When rhombohedral CuBa₂O₂F [R3̄m, No. 166] (-1% biaxial strain in the (0001) plane) is calculated with DFT-r2SCAN, the calculated smallest valence-to-conduction band gap at the same k-point is 2.612 eV.